Computed values

According to r2SCAN meta-GGA, K3NaCu2As2 (potassium sodium copper arsenide) [Pm] has a cell volume V of 209.4 Å³, a number of formula units Z of 1 and a volume per atom of 26.17 Å³.
At the DFT (PBEsol) level, AmAs (americium arsenide) [R-3m] (remark: not the ground state) shows a cell volume (hexagonal axes, 6 atoms) of 147.4 Å³.
At the r2SCAN meta-GGA level, GeBi2Se2Te2 [Imm2] shows a unit cell volume (Z = 2) of 446.3 Å³ and a volume per atom of 31.88 Å³.
According to DFT (PBEsol), SrCd2As2 (strontium cadmium arsenide) [P-3m1] has a unit-cell volume of 125.6 Å³, a number of atoms in the cell of 5 and a volume per atom of 25.13 Å³.
At the DFT-LDA level, Zr2AlIn [I4/mmm] shows a unit cell volume (8 atoms) of 156.6 Å³ and a volume per atom of 19.57 Å³.
According to HSE06 hybrid DFT, TiW2Ga3 intermetallic [Cmmm] has a volume of the conventional unit cell (Z = 2) of 183.4 Å³ and a volume per atom of 15.29 Å³.
At the r2SCAN meta-GGA level, Sr3(BO3)P [P6_3/mmc] shows a cell volume V of 305.6 Å³ and a number of atoms in the cell of 16.
At the PET-OMAD-S (machine-learned potential) level, Ti2MoSi6 (titanium molybdenum silicide) [C222] shows a unit cell volume (Z = 2) of 244.2 Å³.
According to PBE+D3(BJ), Mo2PS2 [R-3m] has a volume of the unit cell (hexagonal axes, Z = 3) of 235.7 Å³ and a volume per atom of 15.71 Å³.
According to r2SCANh, rhombohedral BiAlO3 [R3c] has a unit cell volume (hexagonal axes) of 331.5 Å³ and a number of atoms in the cell of 30.
According to DFT (PBEsol), Ti4C2GeSn [P-6m2] has a unit cell volume of 110.2 Å³ and a number of formula units Z of 1.
At the DFT-LDA level, MoTa2Se3Te3 [P3m1] shows a cell volume V of 204.6 Å³ and a number of formula units Z of 1.
According to r2SCAN meta-GGA, Ag2ZnSiO4 [C2/m] has a unit cell volume of 182.4 Å³, a number of atoms in the cell of 16 and a volume per atom of 11.40 Å³.
According to DFT (PBEsol), ScIn2N3 [Immm] has a volume of the conventional unit cell of 145.8 Å³, a number of formula units Z of 2 and a volume per atom of 12.15 Å³.
At the r2SCAN meta-GGA level, ZrIrP (zirconium iridium phosphide) [P-62m] shows a volume of the conventional unit cell (9 atoms) of 139.2 Å³.
At the r2SCAN meta-GGA level, AgBiMo2O8 (silver bismuth molybdenum oxide) [I-4] shows a cell volume V (Z = 2) of 320.9 Å³.
At the r2SCAN meta-GGA level, Mn6Ni5CuAl4 intermetallic [R3m] shows a cell volume (hexagonal axes) of 601.4 Å³ and a number of atoms in the cell of 48.
According to HSEsol, RuCo2NiRh2Al6 [Pmm2] has a unit-cell volume of 144.6 Å³ and a number of formula units Z of 1.
At the DFT (PBEsol) level, VMoN2 (vanadium molybdenum nitride) [Pmm2] shows a unit cell volume of 36.55 Å³ and a number of atoms in the cell of 4.
At the rev-vdW-DF2 level, Hg2CdBr6 [C222] shows a cell volume of 599.9 Å³ and a number of atoms in the cell of 18.
At the DFT (PBEsol) level, normal spinel dimagnesium titanate shows a unit-cell volume of 587.9 Å³ and a number of atoms in the cell of 56.
According to PET-OMat-S (machine-learned potential), beta-trisilicon tetranitride has a unit-cell volume (14 atoms) of 148.6 Å³.
According to DFT (PBE), Sr3Fe8B6 [Fmmm] has a unit cell volume (68 atoms) of 842.5 Å³ and a volume per atom of 12.39 Å³.
According to PET-OMat-S (machine-learned potential), LaY3O6 (lanthanum yttrium oxide) [R3] has a unit cell volume (hexagonal axes) of 462.3 Å³ and a number of atoms in the cell of 30.
At the DFT (PBE) level, double perovskite Ca2InNbO6 shows a volume of the unit cell (Z = 2) of 256.4 Å³.
At the DFT-LDA level, K2HgBr2Cl2 [C2/m] shows a volume of the conventional unit cell of 404.7 Å³ and a number of atoms in the cell of 14.
At the r2SCAN meta-GGA level, LuZrNi2H6 (lutetium zirconium nickel hydride) [Amm2] shows a unit cell volume of 164.0 Å³ and a number of formula units Z of 2.
At the r2SCAN meta-GGA level, strontium lutetium oxide (SrLu2O4) [Pnma] shows a unit-cell volume of 392.3 Å³ and a number of atoms in the cell of 28.
At the r2SCANh level, FrInTe2 (francium indium telluride) [P6_3/mmc] shows a unit-cell volume of 307.5 Å³ and a number of formula units Z of 2.
At the PET-OMAD-S (machine-learned potential) level, Mg6Tl2N (magnesium thallium nitride) [Fm-3m] shows a cell volume (Z = 4) of 691.0 Å³.
At the DFT (PBEsol) level, BaAl2Si2 (barium aluminum silicide) [I4/mmm] shows a cell volume V (Z = 2) of 212.2 Å³.
At the SevenNet-0 (machine-learned potential) level, Ba2TaO4 (barium tantalum oxide) [I4/mmm] shows a volume of the conventional unit cell of 234.2 Å³, a number of atoms in the cell of 14 and a volume per atom of 16.73 Å³.